When Pb3CuZr5 in P6_3/mcm, #193 is calculated with DFT-r2SCAN, the unit-cell volume (18 atoms) is 393.5 Å³.

We ran DFT-r2SCAN on KSeF6 in R-3m, #166 and found that its unit-cell volume (hexagonal axes, 24 atoms) is 354.0 Å³ and its volume per atom is 14.75 Å³.

We ran MACE-MPA-0 (machine-learned potential) on GaZn2Ca3 in P-3m1, #164 and found that its unit-cell volume (12 atoms) is 299.3 Å³.

When NaMn2Sb3O6 in C2/m is calculated with r2SCAN+U, the unit-cell volume (24 atoms) is 340.8 Å³ and the volume per atom is 14.20 Å³.

We ran DFT-r2SCAN on FeMnW in Imma, #74 and found that its unit-cell volume (Z = 4) is 153.5 Å³ and its volume per atom is 12.79 Å³.

When NbAs in Fm-3m, #225 is calculated with DFT-PBEsol, the unit-cell volume (Z = 4) is 141.5 Å³ and the volume per atom is 17.69 Å³.

When SiO2 in P-3m1, #164 is calculated with rVV10, the unit-cell volume (3 atoms) is 29.07 Å³.

We ran vdW-DF-C09 on Pb4SSe3 in Pmm2, #25 (remark: doubtful) and found that its unit-cell volume (8 atoms) is 226.9 Å³.

When AlGdO2 in P4/mmm, #123 is calculated with DFT-r2SCAN, the unit-cell volume is 48.60 Å³ and the number of atoms in the cell is 4.

When Rh4CoFe3As8 in Cm, #8 is calculated with DFT-PBEsol, the unit-cell volume is 451.3 Å³ and the number of atoms in the cell is 32.

When Re5Y12C15 in P-62m, #189 is calculated with DFT-r2SCAN, the unit-cell volume is 509.1 Å³ and the number of formula units Z is 1.

When δ-NbN is calculated with revPBE+D3, the unit-cell volume is 83.12 Å³ and the number of atoms in the cell is 8.

When MoNbZr2C3 in R3m, #160 is calculated with DFT-HSE06, the unit-cell volume (hexagonal axes, Z = 3) is 271.0 Å³.

When Lu5PtTe4 in R-3m is calculated with r2SCAN+rVV10, the unit-cell volume (hexagonal axes) is 796.2 Å³ and the number of formula units Z is 3.

We ran r2SCAN+rVV10 on AgAcPbS3 in P2_1/m, #11 and found that its unit-cell volume (Z = 2) is 311.5 Å³.

We ran DFT-r2SCAN on Mn12Gd in Imm2, #44 and found that its unit-cell volume (26 atoms) is 417.6 Å³.

We ran r2SCAN-L on Ge5Si in P3m1, #156 and found that its unit-cell volume is 135.2 Å³ and its number of atoms in the cell is 6.

When Zn2SrP2 in P-3m1, #164 is calculated with MACE-MPA-0 (machine-learned potential), the unit-cell volume is 104.8 Å³, the number of formula units Z is 1 and the volume per atom is 20.96 Å³.

We ran DFT-PBE on In3Ag3Al2 in P-6m2, #187 and found that its unit-cell volume is 170.0 Å³, its number of formula units Z is 1 and its volume per atom is 21.25 Å³.

When In2Zn3N4 in R-3m, #166 is calculated with DFT-r2SCAN, the unit-cell volume (hexagonal axes, 108 atoms) is 1544 Å³.

When YSi in Cmcm, #63 is calculated with r2SCAN+rVV10, the unit-cell volume (64 atoms) is 1412 Å³.

When Zn2P2S6 in C2/m is calculated with vdW-DF2, the unit-cell volume (20 atoms) is 445.2 Å³ and the volume per atom is 22.26 Å³.

We ran DFT-PBEsol on HfTa2N in P4/nmm and found that its unit-cell volume (8 atoms) is 118.6 Å³.

We ran DFT-PBEsol on ZnNiFe2N in P4/mmm, #123 and found that its unit-cell volume is 51.58 Å³, its number of formula units Z is 1 and its volume per atom is 10.32 Å³.

We ran DFT-r2SCAN on ZnNi6Fe3 in P2_1/m, #11 and found that its unit-cell volume is 222.8 Å³ and its number of formula units Z is 2.

We ran PET-OMat-S (machine-learned potential) on InGa3P3As in Cm and found that its unit-cell volume (16 atoms) is 366.0 Å³.

We ran DFT-PBEsol on Cs2GeS3 in C2/m, #12 and found that its unit-cell volume is 799.2 Å³ and its number of formula units Z is 4.

We ran DFT-r2SCAN on SrPbTi2O6 in Amm2 and found that its unit-cell volume (Z = 2) is 248.0 Å³ and its volume per atom is 12.40 Å³.

We ran DFT-r2SCAN on ZrHfC2 in R-3m, #166 and found that its unit-cell volume (hexagonal axes) is 153.4 Å³, its number of formula units Z is 3 and its volume per atom is 12.78 Å³.

We ran DFT-r2SCAN on Sr2Pd4Sn3Si in P-4m2 and found that its unit-cell volume (10 atoms) is 221.9 Å³.

We ran DFT-r2SCAN on MgScGe in I4/mmm, #139 and found that its unit-cell volume (Z = 4) is 235.4 Å³ and its volume per atom is 19.62 Å³.

We ran HSEsol on Cu2Cs3I5 in Pnma, #62 and found that its unit-cell volume (Z = 4) is 1666 Å³ and its volume per atom is 41.64 Å³.